ordered PdSe1.75S0.25 (P3m1) by rVV10 → cell volume V 248.4 Å³, number of atoms in the cell 12, volume per atom 20.70 Å³
AuCuHf2Zr8 (I4/mmm) by r2SCAN+SOC → cell volume V (24 atoms) 518.9 Å³
CoCu (P-6m2) by WC → cell volume V (2 atoms) 21.96 Å³
ZnTlGaO4 (R3m) by SevenNet-0+D3(BJ) (machine-learned potential) → cell volume V (hexagonal axes) 263.9 Å³, number of formula units Z 3
AsGe5Nb3 (C2) by PBEsol → cell volume V (18 atoms) 286.6 Å³
AgCl5 (R3m) by PBE → cell volume V (hexagonal axes, Z = 3) 647.6 Å³, volume per atom 35.98 Å³
CsRbTeF6 (P3) by r²SCAN → cell volume V (9 atoms) 169.0 Å³, volume per atom 18.78 Å³
trigonal Te (P3121) by LDA → cell volume V 93.13 Å³, number of atoms in the cell 3